| formula | space group | system | theory | remark | result |
|---|---|---|---|---|---|
| NbW4Ir5 | P4/mmm | - | r2SCAN | - | resistivity times mean free path along worst axis 14.5 ×10⁻¹⁶ Ω m² |
| NbVO4 | I4_1md | - | PBEsol+U | - | strongest infrared line 81 cm-1; strongest infrared line's intensity 2432 km/mol; total infrared intensity 10818 km/mol; highest polar longitudinal frequency 749 cm-1 |
| W5Co | Cmmm | -2.25% strain along the [100] axis, no transverse cell relaxation | HSE06 | - | density of states within about 0.2 eV of the Fermi level 0.373 states/eV per atom; spin polarisation near the Fermi level 15.88 %; largest spin moment on one atom 2.056 μB |
| Ba2Au6GaBi | C2/m | - | r2SCAN | - | width of hyperbolic range 0.00 eV; mean interband ε2 from 800 to 2500 nm 39 |
| NaLi3SiO4 | I4_1/a | Si vacancy (VSi), growth conditions giving the lowest defect formation energy | r2SCAN with HSE06 band edges | further charges may be stable | formation energy with Fermi level at valence band top (charge +3) 0.85 eV; formation energy with Fermi level at valence band top (charge +2) 0.88 eV; formation energy with Fermi level at valence band top (charge +1) 2.29 eV; formation energy with Fermi level at valence band top (charge 0) 4.23 eV; formation energy with Fermi level at valence band top (charge -1) 7.32 eV; formation energy with Fermi level at valence band top (charge -2) 10.45 eV |
| CsK2Tl2H5 | C2/m | - | PBEsol | - | lowest optical phonon at the zone centre (negative if imaginary) -267.0 cm⁻¹ |
| Bi2WO6 | Aea2 | - | the RPA on the bulk modulus (on r2SCAN's orbitals) | - | bulk modulus by the RPA 75.3 GPa |
| YCuZnAs2 | P3m1 | evaluated at temperature T = 300 K | r2SCAN | - | lattice thermal conductivity within one 100 nm grain (a) 2.9 W/(m K); lattice thermal conductivity within one 100 nm grain (b) 2.9 W/(m K); lattice thermal conductivity within one 100 nm grain (c) 1.1 W/(m K) |
| C8H16CuF6N4O4 | C2/c | - | r2SCAN+rVV10 | - | energy above hull 220 meV/atom; cohesive energy 4.31 eV/atom; density 2.05 g/cm³ |
| Sc2AlSn2 | Immm | - | r2SCAN | - | states at the Fermi level 0.49 per eV per atom |
| HfGeSi | Cmcm | - | r2SCAN | - | formation energy -0.51 eV per atom |
| BeGeSb2 | I-42d | - | r2SCAN+rVV10 | - | vibrational free energy (50 K) 41 meV/atom; vibrational free energy (100 K) 37 meV/atom; vibrational free energy (200 K) 19 meV/atom; vibrational free energy (298 K) -9 meV/atom; vibrational free energy (600 K) -134 meV/atom; vibrational free energy (1000 K) -359 meV/atom |
| Li8Sb2Te | Immm | - | r2SCAN | - | bulk modulus 30 GPa |
| TiNiZn2 | F-43m | - | r2SCAN | - | elastic constant (C11) 177 GPa; elastic constant (C12) 133 GPa; elastic constant (C44) 97.8 GPa |
| PdAuF4 | C2/c | - | r2SCAN | - | theoretical band gap 0.00 eV |
| SrSiP2 | I-42d | - | r2SCAN | - | refractive indices for light polarised (across c) 2.987; refractive indices for light polarised (along c) 2.770 |